Simulation summary

Formula	Space group	Theory	r2SCAN+U volume at 300 K including vibrational effects [Å^3/atom]
Cu₃MgV₄O₁₄	P1, No. 1	r²SCAN+U+rVV10, at 300 K with vibrations	13.13